BiCu(CO3)2 [Pbcn] by r²SCAN+rVV10 → total magnetic moment per formula unit 0.00 μB
Ca3Mg6Si5 [P4mm] by DFT (r2SCAN) → magnetic moment 0.00 μB/formula unit
CsAgHfSe2S [P21/m] by r²SCAN+rVV10 → magnetic moment 0.00 μB per formula unit
LuNi2B2C (lutetium nickel borocarbide) [I4/mmm] by DFT (LDA) → magnetic moment per formula unit 0.00 μB
ScTa4Ru5 [P4/mmm] by DFT (r2SCAN) → net magnetic moment 1.42 μB per formula unit
W2HBr5 [Amm2] by r²SCAN+U+rVV10 → magnetic moment 0.00 μB per formula unit
alpha-quartz germanium oxide by r²SCAN+rVV10 → magnetic moment 0.00 μB per formula unit
K2MgSbI [P4/nmm] by optB86b-vdW → net magnetic moment 0.00 μB/formula unit
MnSe2 (manganese diselenide) [P63/mmc] by rVV10 (remark: not the ground state; doubtful: it relaxed to a cell whose proportions differ from the given one's by over 8%) → net moment 1.18 μB/formula unit
Co2PdPt [P4/nmm] by DFT (r2SCAN) → total magnetic moment 4.69 μB/formula unit
ZrCuSn [Pnma] by DFT (r2SCAN) → net magnetic moment 0.00 μB per formula unit
CsOsF6 (caesium hexafluoroosmate(V)) [R-3m] by r²SCAN+SOC (remark: other calculations of this phase find no net moment) → total magnetic moment per formula unit 2.92 μB
Sr2FeTaO6 [P4/mmm] by DFT (r2SCAN) (remark: other calculations of this phase find no net moment) → net moment per formula unit 4.72 μB
BiSbCr2O6 [R3] by PBE+U (remark: another spin order may be lower) → magnetic moment per formula unit 6.0 μB
CsRb2LuF6 [P21/c] by DFT (r2SCAN) → net magnetisation per formula unit 0.00 μ_B
NiPt3Zn [C2/m] by DFT (r2SCAN) → total spin moment per formula unit 1.14 μB
Ca4Hf3Ta2N10 [C2/m] by DFT (r2SCAN) → total spin moment 0.00 μB/formula unit
SrRhO3 [Imma] by DFT (PBEsol) → total spin moment 0.83 μB per formula unit
Cu3CdMn4O12 [Im-3] by DFT (PBE) → magnetic moment 9.0 μB per formula unit
Mo15S19 [P63/m] by DFT (r2SCAN) (remark: the magnetic order is undecided) → M_tot 0.88 μB per formula unit
NaInPo2 [R-3m] by DFT (r2SCAN) → total spin moment per formula unit 0.00 μB
MnSc7W12O48 [P1] by DFT (r2SCAN) (remark: the magnetic order is undecided) → total spin moment per formula unit 4.00 μB
RbCuVN2 [P-4m2] by hybrid DFT (HSE06) (remark: another spin order may be lower) → magnetic moment 1.00 μB per formula unit
LiCoMo2O8 [C2/c] by PBE+U → magnetic moment 0.00 μB per formula unit
CoNi6Ga [P-6m2] by DFT (PBEsol) → M_tot 4.15 μB per formula unit
LiCdBi [F-43m] by r²SCAN+D4 → magnetic moment 0.00 μB per formula unit
PuPtGeH [P-6m2] by DFT (r2SCAN) → magnetic moment 0.00 μB/formula unit
CsYSCl2 [P4/mmm] by r²SCAN+rVV10 → net magnetic moment 0.00 μB/formula unit
Dy2PtAu3In2 [Pn-3m] by DFT (PBE) (remark: 4f moments left out) → magnetic moment 0.00 μB per formula unit
LaRu2Si2 [I4/mmm] by r²SCAN+rVV10 → total magnetic moment 0.00 μB per formula unit
La2CoAlO6 [P4/mmm] by rev-vdW-DF2 (remark: another spin order may be lower) → magnetic moment 0.50 μB per formula unit
MnIn [P4/mmm] by hybrid DFT (HSE06) (remark: other calculations of this phase find no net moment) → total spin moment 4.28 μB per formula unit